Simulation summary

formula & symmetry & case & theory & remark & result & measured \\
\hline
WO$_{3}$ & No. 14 & - & DFT-PBEsol & - & ΔH$_{f}$ -2.21 eV per atom & WO3 (monoclinic, P21/c): formation enthalpy = -842.7 kJ/mol (298 K) \\
35.1In$_{2}$O$_{3}$·48.6ZnO·16.2SnO$_{2}$ glass & - & - & r2SCAN+rVV10 & a learned potential made the glass & harmonic lattice specific heat C$_{V}$ at 500 K 0.454 J/(g K); harmonic lattice specific heat C$_{V}$ at 600 K 0.466 J/(g K) & - \\
In$_{0.5}$Ga$_{0.5}$As$_{0.5625}$P$_{0.4375}$/AlGaAs (Al fraction 0.3125) heterojunction grown on GaAs(001) & - & - & HSE06+SOC & - & conduction band offset ΔE$_{c}$ (positive if lower in In$_{0.5}$Ga$_{0.5}$As$_{0.5625}$P$_{0.4375}$) 0.376 eV; valence band offset ΔE$_{v}$ (positive if lower in Al$_{0.3125}$Ga$_{0.6875}$As) 0.0802 eV; theoretical band gap E$_{g}$ of In$_{0.5}$Ga$_{0.5}$As$_{0.5625}$P$_{0.4375}$ 1.26 eV; theoretical band gap E$_{g}$ of Al$_{0.3125}$Ga$_{0.6875}$As 1.72 eV & - \\
FePO4 & Pbca & - & r2SCAN+U & - & T$_{CW}$ -90 K & FePO4 (trigonal, P3121): Curie-Weiss temperature = -60 K \\
CsKNaSb & P-3m1 & -1.5% uniaxial strain along [11-20] & DFT (r2SCAN) & - & theoretical minimum direct band gap 0.838 eV & - \\
ZnSr$_{2}$Ba$_{8}$ & No. 71 & - & DFT (r2SCAN) & - & magnitude of C$_{Q}$(Zn) 12.3 MHz; highest nuclear quadrupole resonance frequency of zinc 3.40 MHz & - \\
Ag$_{2}$K$_{3}$F$_{7}$ & No. 68 & - & DFT (r2SCAN) & - & Ag 4d PDOS at E$_{F}$ (states/eV/Ag atom) 0.77; F 2p PDOS at E$_{F}$ (states/eV/F atom) 0.16 & - \\
HfFeIrAl & F-43m & - & DFT (r2SCAN) & - & average Bader volume of Hf 11.7 Å3; average Bader volume of Fe 14.5 Å3; average Bader volume of Ir 25.7 Å3; average Bader volume of Al 6.1 Å3 & - \\
γ-WBi$_{2}$O$_{6}$ & - & N at the O position (N$_\text{O}$), site 4a at 0.23 0.27 0.85, in the growth that favours it most & r2SCAN with HSE06 band edges & further charges may be stable & defect formation energy at mid-gap 2.64 eV & - \\
ReSr$_{2}$O$_{3}$N & No. 63 & - & DFT (r2SCAN) & - & average Bader volume of Sr 16.3 Å3; average Bader volume of Re 10.4 Å3; average Bader volume of O 14.2 Å3; average Bader volume of N 11.4 Å3 & - \\
SnPb$_{5}$Se$_{3}$Te$_{3}$ & No. 8 & neutral Se vacancy (V$_\text{Se}$) (site 1 of 3), 36-atom cell, from the pure elements & r2SCAN+rVV10 & - & defect formation enthalpy ΔH$_{f}$ 2.69 eV & - \\
Mo$_{36}$N$_{19}$ & No. 8 & neutral N vacancy (V$_\text{N}$) & DFT (r2SCAN) & - & change in net spin moment caused by a single vacancy 0.00 Bohr magnetons & - \\
NaLiNiPO$_{4}$F & No. 14 & - & r2SCAN+U and HSE06 & - & ε$_{s}$ 7.0 & - \\
K3Cu3Nb2S8 & C2/c & - & r2SCAN+rVV10 & - & average Bader volume of K 22.0 Å3; average Bader volume of Cu 13.8 Å3; average Bader volume of Nb 13.7 Å3; average Bader volume of S 31.6 Å3 & - \\
KNb3O8 & Cmcm & - & hybrid DFT (HSE06) & - & theoretical energy gap 4.13 eV & optical gap = 3.06 eV (solid-state synthesis, photocatalyst powder) \\
ZrCaGe$_{2}$O$_{7}$ & No. 5 & - & DFT (r2SCAN) & without LO-TO splitting & highest-frequency Γ mode without LO–TO splitting 896 cm⁻¹ & - \\